Simulation summary

compound	space group	functional	result
tetragonal Nb₂Mn₅AlB₂	P4/mbm	r²SCAN	Fermi-level DOS projected onto Nb 4d orbitals (per eV per Nb atom) 0.27; Fermi-level DOS projected onto Mn 3d orbitals (per eV per Mn atom) 0.46; Fermi-level DOS projected onto Al 3p orbitals (per eV per Al atom) 0.098; Fermi-level DOS projected onto B 2p orbitals (per eV per B atom) 0.080
rhombohedral MgZrTi₃S₈	R3̄m	r²SCAN	Fermi-level DOS projected onto Zr 4d orbitals (per eV per Zr atom) 0.58; Fermi-level DOS projected onto Ti 3d orbitals (per eV per Ti atom) 1.03; Fermi-level DOS projected onto S 3p orbitals (per eV per S atom) 0.080
orthorhombic Lu₂Pt	Pnma	r²SCAN	Fermi-level DOS projected onto Lu 5d orbitals (per eV per Lu atom) 0.88; Fermi-level DOS projected onto Lu 4f orbitals (per eV per Lu atom) 0.003; Fermi-level DOS projected onto Pt 5d orbitals (per eV per Pt atom) 0.13
CoNiCu2	R3m	r²SCAN	Fermi-level DOS projected onto Co 3d orbitals (per eV per Co atom) 0.77; Fermi-level DOS projected onto Ni 3d orbitals (per eV per Ni atom) 0.88; Fermi-level DOS projected onto Cu 3d orbitals (per eV per Cu atom) 0.10
Zr3Ti2Co4	C2/m	r²SCAN	Fermi-level DOS projected onto Zr 4d orbitals (per eV per Zr atom) 0.71; Fermi-level DOS projected onto Ti 3d orbitals (per eV per Ti atom) 0.61; Fermi-level DOS projected onto Co 3d orbitals (per eV per Co atom) 0.48
orthorhombic YScHf₂N₄	Imma	r²SCAN	Fermi-level DOS projected onto Y 4d orbitals (per eV per Y atom) 0.28; Fermi-level DOS projected onto Sc 3d orbitals (per eV per Sc atom) 0.36; Fermi-level DOS projected onto Hf 5d orbitals (per eV per Hf atom) 0.36; Fermi-level DOS projected onto N 2p orbitals (per eV per N atom) 0.074
orthorhombic LaAg₄Ga₂	Cmmm	r²SCAN	Fermi-level DOS projected onto La 5d orbitals (per eV per La atom) 1.08; Fermi-level DOS projected onto La 4f orbitals (per eV per La atom) 0.087; Fermi-level DOS projected onto Ag 4d orbitals (per eV per Ag atom) 0.061; Fermi-level DOS projected onto Ga 4s orbitals (per eV per Ga atom) 0.061; Fermi-level DOS projected onto Ga 4p orbitals (per eV per Ga atom) 0.47
tetragonal Pd₂AuGa	P4/mmm	r²SCAN	Fermi-level DOS projected onto Pd 4d orbitals (per eV per Pd atom) 0.076; Fermi-level DOS projected onto Au 5d orbitals (per eV per Au atom) 0.026; Fermi-level DOS projected onto Ga 4s orbitals (per eV per Ga atom) 0.095; Fermi-level DOS projected onto Ga 4p orbitals (per eV per Ga atom) 0.15
tetragonal Mg₅Ga₂Bi	I4/mcm	r²SCAN	Fermi-level DOS projected onto Ga 4s orbitals (per eV per Ga atom) 0.054; Fermi-level DOS projected onto Ga 4p orbitals (per eV per Ga atom) 0.77; Fermi-level DOS projected onto Bi 6s orbitals (per eV per Bi atom) 0.029; Fermi-level DOS projected onto Bi 6p orbitals (per eV per Bi atom) 0.48
monoclinic Ca₂Pt₂Sn₃	C2/m	r²SCAN	Fermi-level DOS projected onto Ca 3d orbitals (per eV per Ca atom) 0.37; Fermi-level DOS projected onto Pt 5d orbitals (per eV per Pt atom) 0.21; Fermi-level DOS projected onto Sn 5s orbitals (per eV per Sn atom) 0.054; Fermi-level DOS projected onto Sn 5p orbitals (per eV per Sn atom) 0.36
rhombohedral AuTi₃S₆	R3̄	r²SCAN	Fermi-level DOS projected onto Au 5d orbitals (per eV per Au atom) 0.091; Fermi-level DOS projected onto Ti 3d orbitals (per eV per Ti atom) 0.83; Fermi-level DOS projected onto S 3p orbitals (per eV per S atom) 0.099
tetragonal Ca₂ScRh₇P₃	I4̄m2	r²SCAN	Fermi-level DOS projected onto Ca 3d orbitals (per eV per Ca atom) 0.18; Fermi-level DOS projected onto Sc 3d orbitals (per eV per Sc atom) 0.34; Fermi-level DOS projected onto Rh 4d orbitals (per eV per Rh atom) 0.58; Fermi-level DOS projected onto P 3p orbitals (per eV per P atom) 0.31
monoclinic Cu₄GaAl	C2/m	r²SCAN	Fermi-level DOS projected onto Cu 3d orbitals (per eV per Cu atom) 0.067; Fermi-level DOS projected onto Ga 4s orbitals (per eV per Ga atom) 0.060; Fermi-level DOS projected onto Ga 4p orbitals (per eV per Ga atom) 0.28; Fermi-level DOS projected onto Al 3p orbitals (per eV per Al atom) 0.28
Sr4CuSn8	Pmm2	r²SCAN	Fermi-level DOS projected onto Sr 4d orbitals (per eV per Sr atom) 0.42; Fermi-level DOS projected onto Cu 3d orbitals (per eV per Cu atom) 0.099; Fermi-level DOS projected onto Sn 5s orbitals (per eV per Sn atom) 0.035; Fermi-level DOS projected onto Sn 5p orbitals (per eV per Sn atom) 0.55
hexagonal Sc₆PtAs₂	P6̄2m	r²SCAN	Fermi-level DOS projected onto Sc 3d orbitals (per eV per Sc atom) 0.83; Fermi-level DOS projected onto Pt 5d orbitals (per eV per Pt atom) 0.14; Fermi-level DOS projected onto As 4s orbitals (per eV per As atom) 0.008; Fermi-level DOS projected onto As 4p orbitals (per eV per As atom) 0.055
BaPt2GeSi	P4/nmm	r²SCAN	Fermi-level DOS projected onto Ba 5d orbitals (per eV per Ba atom) 0.47; Fermi-level DOS projected onto Pt 5d orbitals (per eV per Pt atom) 0.30; Fermi-level DOS projected onto Ge 4s orbitals (per eV per Ge atom) 0.048; Fermi-level DOS projected onto Ge 4p orbitals (per eV per Ge atom) 0.46; Fermi-level DOS projected onto Si 3p orbitals (per eV per Si atom) 0.54
cubic PtZn₄	Im3̄m	r²SCAN	Fermi-level DOS projected onto Pt 5d orbitals (per eV per Pt atom) 0.036; Fermi-level DOS projected onto Zn 3d orbitals (per eV per Zn atom) 0.00
tetragonal Ba₂AuBi₅	I4mm	r2SCAN+rVV10	Fermi-level DOS projected onto Ba 5d orbitals (per eV per Ba atom) 0.33; Fermi-level DOS projected onto Au 5d orbitals (per eV per Au atom) 0.15; Fermi-level DOS projected onto Bi 6s orbitals (per eV per Bi atom) 0.039; Fermi-level DOS projected onto Bi 6p orbitals (per eV per Bi atom) 0.61
triclinic CeAgI₆	P1̄	r2SCAN+rVV10	Fermi-level DOS projected onto Ag 4d orbitals (per eV per Ag atom) 0.25; Fermi-level DOS projected onto Ce 5d orbitals (per eV per Ce atom) 0.019; Fermi-level DOS projected onto Ce 4f orbitals (per eV per Ce atom) 0.22; Fermi-level DOS projected onto I 5p orbitals (per eV per I atom) 0.24
orthorhombic Sr₄InSi₃	Pmm2	r²SCAN	Fermi-level DOS projected onto Sr 4d orbitals (per eV per Sr atom) 0.22; Fermi-level DOS projected onto In 5s orbitals (per eV per In atom) 0.006; Fermi-level DOS projected onto In 5p orbitals (per eV per In atom) 0.41; Fermi-level DOS projected onto Si 3p orbitals (per eV per Si atom) 0.12
tetragonal Sc₄BiSb₃	I4/mmm	r2SCAN+rVV10	Fermi-level DOS projected onto Sc 3d orbitals (per eV per Sc atom) 0.21; Fermi-level DOS projected onto Bi 6s orbitals (per eV per Bi atom) 0.001; Fermi-level DOS projected onto Bi 6p orbitals (per eV per Bi atom) 0.095; Fermi-level DOS projected onto Sb 5s orbitals (per eV per Sb atom) 0.001; Fermi-level DOS projected onto Sb 5p orbitals (per eV per Sb atom) 0.083
tetragonal CaFeRuGe₂	I4̄m2	r²SCAN	Fermi-level DOS projected onto Ca 3d orbitals (per eV per Ca atom) 0.19; Fermi-level DOS projected onto Fe 3d orbitals (per eV per Fe atom) 0.58; Fermi-level DOS projected onto Ru 4d orbitals (per eV per Ru atom) 0.62; Fermi-level DOS projected onto Ge 4s orbitals (per eV per Ge atom) 0.025; Fermi-level DOS projected onto Ge 4p orbitals (per eV per Ge atom) 0.16
AgPd4Te8	F-43m	r2SCAN+rVV10	Fermi-level DOS projected onto Ag 4d orbitals (per eV per Ag atom) 0.099; Fermi-level DOS projected onto Pd 4d orbitals (per eV per Pd atom) 0.33; Fermi-level DOS projected onto Te 5s orbitals (per eV per Te atom) 0.028; Fermi-level DOS projected onto Te 5p orbitals (per eV per Te atom) 0.63
Rb3Pu3SnTe8	R-3m	r2SCAN+rVV10	Fermi-level DOS projected onto Pu 6d orbitals (per eV per Pu atom) 0.10; Fermi-level DOS projected onto Pu 5f orbitals (per eV per Pu atom) 2.59; Fermi-level DOS projected onto Sn 5s orbitals (per eV per Sn atom) 0.27; Fermi-level DOS projected onto Sn 5p orbitals (per eV per Sn atom) 0.031; Fermi-level DOS projected onto Te 5s orbitals (per eV per Te atom) 0.002; Fermi-level DOS projected onto Te 5p orbitals (per eV per Te atom) 0.11